At the GGA-PBEsol level, CsLaO2 in P63/mmc, #194 shows a cell volume (8 atoms) of 163.9 Å³ and a volume per atom of 20.49 Å³.

According to r²SCAN, NaCl-type ThC has a cell volume (8 atoms) of 154.2 Å³ and a volume per atom of 19.28 Å³.

At the GGA-PBEsol level, Ni2FePt in P4/mmm shows a cell volume of 47.82 Å³, a number of formula units Z of 1 and a volume per atom of 11.96 Å³.

At the r²SCAN level, Li2CaO2 in P-3m1, #164 shows a cell volume of 103.9 Å³, a number of atoms in the cell of 10 and a volume per atom of 10.39 Å³.

At the r2SCAN+rVV10 level, C11H12O6 in P-1, #2 shows a cell volume of 506.3 Å³ and a number of atoms in the cell of 58.

According to HISS, Au3Li7 in C2/m, #12 has a cell volume of 313.7 Å³ and a number of formula units Z of 2.

At the GGA-PBEsol level, Zn2MoO5 in C2 shows a cell volume (16 atoms) of 193.4 Å³.

According to PET-MAD-S 1.6 (machine-learned potential), BaSeBr in Immm, #71 has a cell volume (Z = 4) of 444.1 Å³.

At the GGA-PBE level, BaH2 in Fm-3m shows a cell volume (12 atoms) of 256.1 Å³.

According to DFT-LDA, LaBiTe3 in Cmcm, #63 has a cell volume of 666.7 Å³ and a number of atoms in the cell of 20.

At the r²SCAN level, ThB4C2 in I4/mmm, #139 shows a cell volume (Z = 2) of 122.1 Å³.

According to r²SCAN, Y4Sb3 in I-43d has a cell volume (Z = 4) of 785.7 Å³.

At the r2SCAN+rVV10 level, Rb3HfBiS2 in Imm2, #44 shows a cell volume of 521.1 Å³ and a number of atoms in the cell of 14.

According to r²SCAN, Mg2ZnGa in P4/mmm, #123 has a cell volume of 71.60 Å³ and a number of atoms in the cell of 4.

At the GGA-PBEsol level, MnPd3Cu4 in Immm shows a cell volume of 206.3 Å³ and a number of formula units Z of 2.

At the r2SCAN+rVV10 level, La2CoSn4 in Amm2, #38 shows a cell volume of 365.5 Å³, a number of atoms in the cell of 14 and a volume per atom of 26.11 Å³.

According to PBE+U, Mn3ReO6 in P-1, #2 has a cell volume (Z = 2) of 228.6 Å³.

According to PW91, NaNbO3 in Amm2, #38 has a cell volume (10 atoms) of 127.4 Å³.

According to r²SCAN, GaAl4N2P3 in I-4m2, #119 has a cell volume of 315.1 Å³, a number of formula units Z of 2 and a volume per atom of 15.76 Å³.

At the GGA-PBEsol level, Sc3Pd2Zn3Ga in P-6, #174 shows a cell volume of 151.0 Å³ and a number of formula units Z of 1.

At the PET-OMat-S (machine-learned potential) level, YAlGeO5 in Pbam, #55 shows a cell volume (Z = 4) of 348.6 Å³.

According to r²SCAN, KHfF5 in Pnma, #62 has a cell volume (Z = 4) of 485.5 Å³.

At the GGA-PBEsol level, Hf3TiCr2Si4 in Amm2, #38 shows a cell volume of 304.3 Å³ and a number of atoms in the cell of 20.

At the DFT-LDA level, BaPbBi2 in Cmcm, #63 shows a cell volume of 548.7 Å³, a number of atoms in the cell of 16 and a volume per atom of 34.29 Å³.